{"formula": "orthorhombic Ba2 S3 Se1 Ti1", "sg": "Immm, orthorhombic", "xc": "r²SCAN+rVV10", "remark": "has imaginary modes; without LO-TO splitting", "highest phonon wavenumber at q = 0 (without LO–TO splitting) [cm-1]": 301}